r2SCAN predicts that Rh2Ga (space group P63/mmc) has a resistivity times mean free path along worst axis of 15.4 ×10⁻¹⁶ Ω m².

r2SCAN predicts that V2Pd8Cu (space group Immm) has a resistivity times mean free path along worst axis of 41.2 ×10⁻¹⁶ Ω m².

r2SCAN gives Zr3Co2Rh (space group P4/mmm) a resistivity times mean free path along worst axis of 21.4 ×10⁻¹⁶ Ω m² and a spin polarisation of current of 18 %.

r2SCAN+U predicts that Fr2PuO5 (space group P4/mmm) has a resistivity times mean free path along worst axis of 764 ×10⁻¹⁶ Ω m².

r2SCAN gives Fe4Co (space group I4/m) a resistivity times mean free path along worst axis of 10.7 ×10⁻¹⁶ Ω m² and a spin polarisation of current of 61 %.

r2SCAN predicts that TbRhSb (space group Pnma) has a resistivity times mean free path along worst axis of 35.5 ×10⁻¹⁶ Ω m².

r2SCAN+rVV10 gives Sb2Se (space group P2/m) a resistivity times mean free path along worst axis of 15.5 ×10⁻¹⁶ Ω m².

r2SCAN+rVV10 predicts that Rb4PdSbCl12 (space group P4/mmm) has a resistivity times mean free path along worst axis of 237 ×10⁻¹⁶ Ω m² and a spin polarisation of current of 0.0 %.

r2SCAN gives YAuZn2 (space group Cmcm) a resistivity times mean free path along worst axis of 14.0 ×10⁻¹⁶ Ω m².

r2SCAN gives Pd8GeAs2 (space group C2/m) a resistivity times mean free path along worst axis of 21.1 ×10⁻¹⁶ Ω m².

r2SCAN predicts that Ba2AuIn3Ga4 (space group P-4m2) has a resistivity times mean free path along worst axis of 45.9 ×10⁻¹⁶ Ω m².

r2SCAN gives Ba4Zn2In (space group R-3m) a resistivity times mean free path along worst axis of 37.2 ×10⁻¹⁶ Ω m² and a spin polarisation of current of -12 %.

r2SCAN gives Ti2PdAl (space group Cmmm) a resistivity times mean free path along worst axis of 22.0 ×10⁻¹⁶ Ω m².

r2SCAN gives Sc2AuZn (space group P4/mmm) a resistivity times mean free path along worst axis of 28.8 ×10⁻¹⁶ Ω m².

r2SCAN gives Pt8Cu2Al (space group C2/m) a resistivity times mean free path along worst axis of 19.4 ×10⁻¹⁶ Ω m².

r2SCAN+rVV10 predicts that La4GeTe2Se (space group P2/m) has a resistivity times mean free path along worst axis of 32.2 ×10⁻¹⁶ Ω m².